Y3Zr2Zn3 (Immm, #71)
functional: r2SCAN
Y 4d PDOS at E_F (states/eV/Y atom): 0.93
Zr 4d PDOS at E_F (states/eV/Zr atom): 0.78
Zn 3d PDOS at E_F (states/eV/Zn atom): 0.015

Ca2CuZn3Ga4 (P-4m2, #115)
functional: r2SCAN
Ca 3d PDOS at E_F (states/eV/Ca atom): 0.39
Cu 3d PDOS at E_F (states/eV/Cu atom): 0.14
Zn 3d PDOS at E_F (states/eV/Zn atom): 0.015
Ga 4s PDOS at E_F (states/eV/Ga atom): 0.053
Ga 4p PDOS at E_F (states/eV/Ga atom): 0.51

BaRhIrSb2 (I-4m2)
functional: r2SCAN+rVV10
Ba 5d PDOS at E_F (states/eV/Ba atom): 0.70
Rh 4d PDOS at E_F (states/eV/Rh atom): 0.41
Ir 5d PDOS at E_F (states/eV/Ir atom): 0.43
Sb 5s PDOS at E_F (states/eV/Sb atom): 0.040
Sb 5p PDOS at E_F (states/eV/Sb atom): 0.34

MoNi12Al3 (P4/mmm)
functional: r2SCAN
Mo 4d PDOS at E_F (states/eV/Mo atom): 0.81
Ni 3d PDOS at E_F (states/eV/Ni atom): 0.45
Al 3p PDOS at E_F (states/eV/Al atom): 0.095

Cu5Al (C2/m, #12)
functional: r2SCAN
Cu 3d PDOS at E_F (states/eV/Cu atom): 0.095
Al 3p PDOS at E_F (states/eV/Al atom): 0.44

LaPd8 (I4/mmm)
functional: r2SCAN
La 5d PDOS at E_F (states/eV/La atom): 0.16
La 4f PDOS at E_F (states/eV/La atom): 0.018
Pd 4d PDOS at E_F (states/eV/Pd atom): 0.95

LiPuRuRh (F-43m, #216)
functional: r2SCAN
Pu 6d PDOS at E_F (states/eV/Pu atom): 0.21
Pu 5f PDOS at E_F (states/eV/Pu atom): 2.20
Ru 4d PDOS at E_F (states/eV/Ru atom): 0.49
Rh 4d PDOS at E_F (states/eV/Rh atom): 0.39

MoCr (Imma, #74)
functional: r2SCAN
Mo 4d PDOS at E_F (states/eV/Mo atom): 0.23
Cr 3d PDOS at E_F (states/eV/Cr atom): 0.28

SrZn2 (P6/mmm, #191)
functional: r2SCAN
Sr 4d PDOS at E_F (states/eV/Sr atom): 0.98
Zn 3d PDOS at E_F (states/eV/Zn atom): 0.006

RuRh5Pt2 (I4/mmm, #139)
functional: r2SCAN
Ru 4d PDOS at E_F (states/eV/Ru atom): 1.39
Rh 4d PDOS at E_F (states/eV/Rh atom): 1.07
Pt 5d PDOS at E_F (states/eV/Pt atom): 0.79

Sr3Pt7Au2 (R-3m, #166)
functional: r2SCAN
Sr 4d PDOS at E_F (states/eV/Sr atom): 0.19
Pt 5d PDOS at E_F (states/eV/Pt atom): 0.66
Au 5d PDOS at E_F (states/eV/Au atom): 0.15

Sr2Cu9Al (Cmmm, #65)
functional: r2SCAN
Sr 4d PDOS at E_F (states/eV/Sr atom): 0.70
Cu 3d PDOS at E_F (states/eV/Cu atom): 0.12
Al 3p PDOS at E_F (states/eV/Al atom): 0.72